Simulation summary

formula	symmetry	system	measured	theory	remark	γ_surf [J/m2]
Fr3As	P63/mmc	(0001) surface plane, d_slab = 11.3 Å	-	hybrid DFT (HSE06)	doubtful: it includes the strain energy of another functional's geometry	0.13
Cd3Cr9AsS15	Pm	(100) surface plane	-	DFT (r2SCAN)	-	0.89
TiCoGa5	P4/mmm	(102) surface, no spin	-	DFT (r2SCAN)	-	1.16
Li3Cd	Pm-3m	(110) surface plane	-	DFT (r2SCAN)	-	0.55
C3H12Li2N6O7S	C2/c	(001) surface plane, a half layer of H termination above a half layer of H, HON, H, N, Li, H2O, C3O3N2S, H2O, Li, N, H, HON and 2 H	-	r²SCAN+rVV10	-	0.27
WB2S4	R3m	(0001) surface	-	r²SCAN+rVV10	-	0.17
orthorhombic CaTiO3	-	(010) surface plane	-	DFT (r2SCAN)	-	1.15
Cu2ZrSSeTe	C2/m	(001) surface plane, d_slab = 21.1 Å	-	DFT (r2SCAN)	-	0.39
K2HfReO6	R-3m	(11-20) surface plane	-	r²SCAN+rVV10	-	0.95
SrGeO3	Pm-3m	(211) surface plane, a half layer of O termination above SrGeO	-	DFT (r2SCAN)	-	1.00
Tb2MgS4	Fd-3m	(311) surface	-	DFT (r2SCAN)	-	0.79
TaRuCu2	I4/mmm	(100) surface plane, d_slab = 9.1 Å	-	r²SCAN+SOC	-	2.62
Cu4Ge	I4/m	(100) surface plane	-	DFT (r2SCAN)	-	1.45
Ti7Mn8Sn5	I-4m2	(118) surface	-	DFT (r2SCAN)	-	1.45
fcc Al	-	(110) surface plane	Al (Fm-3m): mean surface energy 0.98 J/m²	r²SCAN+rVV10	-	1.30
C49 HfSi2	-	(001) surface plane, HfSi2 termination above HfSi2	-	DFT (r2SCAN)	-	1.51
G-phase Ta6Fe16Si7	-	(100) surface plane	-	DFT (r2SCAN)	-	2.50
V12Cu3Ga4AlN4	R3	(11-23) surface	-	DFT (PBEsol)	-	2.82
tetragonal InTe	I4/mcm	(110) surface plane	-	r²SCAN+rVV10	-	0.29
TmPtP	P-6m2	(0001) surface plane, a half layer of Tm termination above PtP	-	DFT (r2SCAN)	-	1.71
V2Cr2C3	Cmcm	(001) surface plane	-	DFT (r2SCAN)	-	2.17
Y3ZnN	Pnma	(101) surface plane	-	DFT (r2SCAN)	-	1.26
MoSi	P213	(100) surface plane	-	DFT (r2SCAN)	-	2.29
Mg2FeH6	Fm-3m	(111) surface plane, nonmagnetic calculation	-	DFT (r2SCAN)	-	0.64